First-principles data

Within DFT (r2SCAN), Sr<sub>2</sub>AgAu<sub>4</sub>Si<sub>3</sub> (P-4m2) is found to have a mean Bader atomic volume of strontium of 18.2 Å3, a mean Bader atomic volume of silver of 19.2 Å3, a mean Bader atomic volume of gold of 25.1 Å3 and a mean Bader atomic volume of silicon of 17.0 Å3.
Within DFT (r2SCAN), La<sub>5</sub>Ni<sub>2</sub>As (C2/c) is found to have a volume per atom of 28 Å^3/atom.
Within r2SCAN+rVV10 with HSE06 band edges, SiO<sub>2</sub>(101) (I-42d)/rhombohedral NiTiO<sub>3</sub>(0001) is found to have an E<sub>v</sub>(SiO<sub>2</sub>) - E<sub>v</sub>(NiTiO<sub>3</sub>) of -0.68 eV and an E<sub>c</sub>(SiO<sub>2</sub>) - E<sub>c</sub>(NiTiO<sub>3</sub>) of 2.98 eV.
Within DFT (r2SCAN), Cu<sub>2</sub>AgGa<sub>8</sub> (C2/m) is found to have an average Bader charge of Cu of -0.26 e, an average Bader charge of Ag of -0.16 e and an average Bader charge of Ga of 0.09 e.